Within r²SCAN+rVV10, orthorhombic W4Al3B4 (Immm) is found to have a unit cell volume (Z = 2) of 251.0 Å³.

Within GGA-PBE, trigonal Ga2NP (P3m1) is found to have a unit cell volume of 64.51 Å³, a number of atoms in the cell of 4 and a volume per atom of 16.13 Å³.

Within optB88-vdW, TlNiScF6 (P312) is found to have a unit cell volume (Z = 1) of 148.6 Å³.

orthorhombic TiTaB2 (Amm2) was studied in OFR2, where its unit cell volume equals 86.58 Å³ and its number of formula units Z equals 2.

Within r²SCAN+rVV10, Rh2LiSi2 (P4/mbm) is found to have a unit cell volume (10 atoms) of 132.9 Å³.

tetragonal GeGa2Te4 (I-4) was studied in PET-MAD-S 1.6 (machine-learned potential), where its unit cell volume (14 atoms) equals 477.7 Å³.

orthorhombic SrNi2P4 (Fddd) was studied in r²SCAN, where its unit cell volume (Z = 8) equals 934.1 Å³.

Within r²SCAN, tetragonal LiPuIr (P4/nmm) is found to have a unit cell volume (Z = 2) of 114.6 Å³.

TbPO4 (I41/amd) was studied in rev-vdW-DF2, where its unit cell volume (24 atoms) equals 291.8 Å³ and its volume per atom equals 12.16 Å³.

Within EAM (force field), hcp Co (P6_3/mmc) is found to have a unit cell volume of 22.28 Å³, a number of atoms in the cell of 2 and a volume per atom of 11.14 Å³.

Within r²SCAN, tetragonal Ta2Si3As (P4/nmm) is found to have a unit cell volume of 188.9 Å³ and a number of atoms in the cell of 12.

monoclinic Ga3Al3As3Bi2Sb (Cm) was studied in GGA-PBE, where its unit cell volume (24 atoms) equals 664.6 Å³ and its volume per atom equals 27.69 Å³.

Within N12, tetragonal Sc3AuIn2 (P4/mmm) is found to have a unit cell volume of 125.5 Å³ and a number of atoms in the cell of 6.

Within r²SCAN, orthorhombic Cs2PtSSe (Imm2) is found to have a unit cell volume (Z = 2) of 308.5 Å³ and a volume per atom of 30.85 Å³.

Within GGA-PBEsol, HfWO5 (Pm) is found to have a unit cell volume (7 atoms) of 95.25 Å³.

Within TPSS, monoclinic K2Ti2O5 (C2/m) is found to have a unit cell volume (18 atoms) of 289.6 Å³.

orthorhombic In4Ga4As7Sb (Amm2) was studied in GGA-PBEsol, where its unit cell volume equals 835.8 Å³ and its number of formula units Z equals 2.

tetragonal LaPdGa2Al4 (P4/mmm) was studied in PBEsol+SOC, where its unit cell volume equals 148.6 Å³, its number of formula units Z equals 1 and its volume per atom equals 18.57 Å³.

CuAu-ordered InGaSb2 was studied in DFT-LDA, where its unit cell volume equals 121.6 Å³, its number of formula units Z equals 1 and its volume per atom equals 30.41 Å³.

Within GGA-PBEsol, rhombohedral InAlS3 (R3c) is found to have a unit cell volume (hexagonal axes) of 577.5 Å³ and a number of formula units Z of 6.

Within r²SCAN, tetragonal MgTaN2 (I4_1/amd) is found to have a unit cell volume of 162.6 Å³ and a number of formula units Z of 4.

Within r²SCAN, rhombohedral SrPbLu2O6 (R3) is found to have a unit cell volume (hexagonal axes, Z = 3) of 433.2 Å³ and a volume per atom of 14.44 Å³.

Within MACE-MPA-0+D3(BJ) (machine-learned potential), hexagonal InGaO3 (P63/mmc) is found to have a unit cell volume of 118.0 Å³ and a number of atoms in the cell of 10.

trigonal CuSbTe (P-3m1) was studied in r²SCAN, where its unit cell volume equals 169.3 Å³ and its number of formula units Z equals 2.

Within MACE-MPA-0 (machine-learned potential), orthorhombic ZrTi5N8 (Cmmm) is found to have a unit cell volume of 304.9 Å³ and a number of formula units Z of 2.

cubic Zn3PtSn8 (Pm-3m) was studied in vdW-DF3-opt1, where its unit cell volume equals 286.7 Å³ and its number of formula units Z equals 1.

rhombohedral Al2C (R-3m) was studied in r²SCAN+D4, where its unit cell volume (hexagonal axes) equals 109.5 Å³ and its number of formula units Z equals 3.

monoclinic Ba4Zn2SbAsBi2 (Cm) was studied in r²SCAN, where its unit cell volume equals 743.6 Å³ and its number of formula units Z equals 2.

monoclinic ordered WS1.25Se0.75 (Pm) was studied in GFN1-xTB (tight binding) (remark: doubtful: it relaxed to a cell whose proportions differ from the given one's by over 8%), where its unit cell volume equals 212.1 Å³ and its number of atoms in the cell equals 12.

trigonal Hg5CdS3Se3 (P3m1) was studied in PET-OMat-S (machine-learned potential), where its unit cell volume (12 atoms) equals 345.1 Å³ and its volume per atom equals 28.76 Å³.

hexagonal Ag3CdAl2 (P-6m2) was studied in r²SCAN, where its unit cell volume (6 atoms) equals 103.1 Å³.

Within rev-vdW-DF2, monoclinic TiSn2NbSe3S5 (Pm) is found to have a unit cell volume (12 atoms) of 275.6 Å³.